Simulation summary

According to DFT (LDA), CuCd2GaS4 in I-4, No. 82 has a lowest zone-center optical phonon frequency (negative if imaginary) of 60.95 cm^-1.